Q: What does DFT-r2SCAN give for a configurationally random alloy of Cr₀.₇₅Ta₀.₂₅B₂ in P6/mmm?
A: The mean absolute spin magnetic moment within Cr atomic spheres is 2.03 Bohr magnetons.

Q: What does DD-RSH-CAM give for Al on Ti's site in TiGeO4 in P21/c (remark: further charges may be stable)?
A: The transition level ε(-/0) measured from the VBM is 1.05 eV and the transition level ε(-/0) measured down from the CBM is 3.18 eV.

Task: estimate the r2SCAN with the coupling to phonons result for MgAl₃ in P3m1 (spin-orbit: if heavy).
Answer: Sommerfeld coefficient γ (r2SCAN, SOC-corrected where applicable) 4.90 mJ/(mol K²)

Q: What does r2SCAN+rVV10 give for MgHfS3 in R-3?
A: The compression modulus is 82 GPa.

Task: estimate the r2SCAN+rVV10 result for BaCaZnBi₂ in Cmc2₁.
Answer: avg. on-site spring constant k of Ba 51 N/m, avg. on-site spring constant k of Ca 65 N/m, avg. on-site spring constant k of Zn 54 N/m and avg. on-site spring constant k of Bi 81 N/m

Q: What does SG4 give for TiRhCu₂ in P4/mmm?
A: The volume per atom is 12.9 Å^3/atom.

Task: estimate the r2SCAN with HSE06 band edges result for the F self-interstitial in Rb₂PdF₆ in Fm3̄m (optimal growth conditions for forming the defect).
Answer: defect formation energy at the valence band maximum (q = 0) 1.89 eV and defect formation energy at the valence band maximum (q = -1) 4.78 eV

Task: estimate the r2SCAN shifted to the HSE06 gap result for TlRuV2O8 in C2/m.
Answer: refractive index in the long-wavelength limit 2.34, high-frequency dielectric constant 5.48, real refractive index (589 nm) 2.68, long-wavelength birefringence 0.150, birefringence value (Δn) at λ = 589 nm 0.395 and energy at which direct absorption first reaches 1 per micrometre 1.97 eV

Task: estimate the r2SCAN+rVV10 result for ε-InSe.
Answer: NN In–Se separation 2.64 Å

Task: estimate the DFT-r2SCAN result for KTi5Se8 in C2/m.
Answer: Ti 3d PDOS at E_F (states/eV/Ti atom) 1.02 and Se 4p PDOS at E_F (states/eV/Se atom) 0.065

Q: What does DFT-HSE06 give for an Al–vacancy defect pair (Al(Zn)–v(O)) in B4 ZnO?
A: The binding energy (> 0 is attractive) for Fermi energy at the valence band edge is -1.06 eV, the binding energy (> 0 is attractive) for Fermi energy at mid-gap is -1.06 eV, the binding energy (> 0 is attractive) for Fermi energy at the conduction band edge is -1.06 eV and the binding energy (> 0 is attractive) for neutral pair from neutral constituents is -1.06 eV.

Q: What does HSE06+D3 give for sphalerite-type CdTe?
A: The calculated min. direct gap is 1.69 eV, the calculated energy gap including spin-orbit interaction is 1.39 eV, the mass per unit volume is 5.96 g/cc and the energy above the convex hull of competing phases is -250 meV/atom.
Experiment gives CdTe (F-43m) a band gap of 1.5 eV (sphalerite, at Γ), a band gap of 1.44 eV (β, 300 K) and a density of 5.86 g/cm³ (300 K).

Q: What does DFT-r2SCAN give for a neutral missing N atom in AlSiCN in P3m1 (at the N-rich extreme)?
A: The ΔE_f is 6.29 eV.

Task: estimate the DFT-r2SCAN result for a neutral missing Co atom in Ta₃Co₃C in Fd3̄m (in the cobalt-rich limit, 32e position at fractional coordinates 0.2, 0.2, 0.2).
Answer: unrelaxed formation energy E_f 2.17 eV

Task: estimate the DFT-r2SCAN result for Hf₂OsH₂ in I4/mmm.
Answer: density of states at the Fermi energy 0.12 per eV per atom

Task: estimate the r2SCAN+rVV10 with HSE06 band edges result for R-3m RbLuS2(10-14) on P63/mmc WSe2(0001).
Answer: valence band offset ΔE_v (positive if lower in WSe₂) -0.162 eV and conduction band offset ΔE_c (positive if lower in WSe₂) 1.66 eV

Q: What does r2SCAN+rVV10 give for Fr₂PdS₂ in Immm?
A: The electron band mass is 1.70 mₑ.

Q: What does DFT-r2SCAN give for SrScMgPt₂ in I4̄m2?
A: The σ_abs/V for a small spherical nanoparticle in water at λ = 400–700 nm is 20 μm²/μm³ and the σ_abs/V for a small spherical nanoparticle in water at λ = 700–1350 nm is 7.7 μm²/μm³.

Q: What does PBEsol+DMFT give for GdV4Mn3O12 in Im-3?
A: The largest paramagnetic-state d-shell local moment at long times is 3.953 Bohr magnetons and the largest unscreened (instantaneous) d-shell local moment is 4.017 Bohr magnetons.

Task: estimate the GLLB-SC result for CdZn₃S₂Te₂ in Pm.
Answer: m_h* (harmonic average over directions) 0.257 mₑ

Task: estimate the r2SCAN+rVV10 and r2SCAN result for BaSc₂Te₄ in Pnma.
Answer: effective LO phonon energy ħω_LO 26 meV

Q: What does r2SCAN+U give for LiCuSbO₄ in Imma?
A: The ΔE_hull is 26 meV/atom, the mass per unit volume is 5.34 g/cc and the SOC-corrected formation energy is -1.588 eV atom⁻¹.

Task: estimate the DFT-r2SCAN result for the (101̄1) PbGeO₃ surface in R3̄.
Answer: E_surf 0.31 J/m2

Q: What does PET-OMat-S+D3(BJ) (machine-learned potential) give for Li2HgGeS2Se2 in C2?
A: The volume per atom is 22.2 Å^3/atom.